* LiTlCaF6 (P42nm, #102): r2SCAN meta-GGA EFG Vzz (Li) -0.033 ×10²¹ V/m², asymmetry parameter η of the Li EFG tensor 0.81, Li NQCC (absolute value) 0.032 MHz, highest Li NQR frequency 0.017 MHz, EFG Vzz (Tl) 10.8 ×10²¹ V/m², asymmetry parameter η of the Tl EFG tensor 0.65
* Sr2LaTa3O11 (Immm, #71): HSE06 hybrid DFT computed direct gap Eg^dir 4.65 eV, computed electronic band gap Eg with SOC included 4.49 eV
* NaCuPd2F8 (C2/m, #12): r2SCAN+U per-atom electron population of the occupied Cu(3d) states 9.1, Cu 3d-band center vs. VBM (occupied states) -4.30 eV, per-atom electron population of the occupied Pd(4d) states 8.1, Pd 4d-band center vs. VBM (occupied states) -2.34 eV, per-atom electron population of the occupied F(2p) states 5.6, F 2p-band center vs. VBM (occupied states) -4.42 eV
* A15 Nb3Sn, Be incorporated on the Sn sublattice (Be_Sn), 1/8 substitution: HSE06 hybrid DFT substitutional energy 1.76 eV